Computed values

* Ba4Fe4O9 (barium iron oxide) (Fmmm): r2SCAN total spin moment 0.00 μB per formula unit
* CuFeCl4 (copper iron chloride) (P-42c): r2SCAN total magnetic moment per formula unit 0.00 μB
* SbAsO3 (Cc): rev-vdW-DF2 net magnetic moment 0.00 μB per formula unit
* NaMgCuSi (sodium magnesium copper silicide) (Pmn21): r2SCAN magnetic moment 0.00 μB/formula unit
* TlUO3 (Pm-3m): r2SCAN+U net moment 0.00 μB/formula unit
* LiBeSb (R3m): r2SCAN+rVV10 magnetic moment per formula unit 0.00 μB
* TlAlW2O8 (thallium aluminum tungsten oxide) (P-3m1): r2SCAN+rVV10 total magnetic moment per formula unit 0.00 μB
* monoclinic double perovskite Sr2CaMoO6: r2SCAN total magnetic moment 0.00 μB per formula unit
* beryllium silicon nitride (P-4m2): r2SCAN+rVV10 net magnetic moment 0.00 μB/formula unit
* Ta-Co-Ir compound TaCo3Ir (Cmmm): r2SCAN total magnetization per formula unit 3.97 μ_B
* Zr2SnSe5 (P3m1): r2SCAN+rVV10 total magnetic moment 0.00 μB per formula unit
* Na3Ni4O8 (C2/m): r2SCAN+U (remark: the magnetic order is undecided) net magnetic moment 1.00 μB/formula unit
* Ni-Zn-Sn compound Ni9ZnSn2 (P4/mmm): r2SCAN magnetic moment per formula unit 2.14 μB
* TlAlF6 (thallium aluminum fluoride) (P21/c): r2SCAN+rVV10 total spin moment 0.00 μB per formula unit
* Mo-Ag-Ni-Al compound Mo2Ag2NiAl3 (P4mm): BEEF-vdW (remark: another spin order may be lower) magnetic moment 1.42 μB/formula unit
* AgCoF4 (silver cobalt fluoride) (Cmmm): TASK (remark: not the ground state) net moment 4.00 μB/formula unit
* Ag3 N1 O3 Se1 (R3c): r2SCAN+rVV10 total magnetic moment 0.00 μB per formula unit
* Nb8AlSb5 (I422): r2SCAN total magnetization per formula unit 0.00 μ_B
* LiLaV3O8 (lithium lanthanum vanadium oxide) (P3): r2SCAN (remark: another spin order may be lower) magnetic moment per formula unit 3.00 μB
* Au1 P1 S4 (P42/mcm): r2SCAN magnetic moment 0.00 μB/formula unit
* Pu3Si2 (plutonium silicide) (P4/mbm): PBEsol (remark: another spin order may be lower) total magnetization per formula unit 16.41 μ_B
* UBN (Cmcm): r2SCAN magnetic moment per formula unit 0.00 μB
* As2 Cu3 O8 (P-1): BEEF-vdW (remark: not the ground state) total spin moment 2.93 μB per formula unit
* Gd1 Se2 Te4 Tl9 (I4/m): PBE+U (remark: another spin order may be lower) total magnetic moment 7.01 μB/formula unit
* Co-Ni-Ag compound CoNi4Ag3 (P4mm): LDA (remark: another spin order may be lower) magnetic moment 3.65 μB per formula unit
* Sr-Ag-Ga compound Sr3Ag4Ga4 (Immm): LDA magnetic moment per formula unit 0.00 μB
* zinc aluminum telluride (I-42m): HSE06 total spin moment per formula unit 0.00 μB
* C15 HfFe2 (Fd-3m): r2SCAN net magnetic moment 3.68 μB per formula unit
* LuRh2 Laves phase: AM05 net magnetic moment 0.00 μB per formula unit
* Al1 Fe1 O6 Sb2 (C2/m): PBE (remark: doubtful; another spin order may be lower) total magnetic moment 2.43 μB per formula unit
* Co6InN3 (cobalt indium nitride) (Pmm2): r2SCAN (remark: the magnetic order is undecided) net moment per formula unit 10.46 μB
* yttrium arsenate (P21/c): r2SCAN net magnetic moment 0.00 μB/formula unit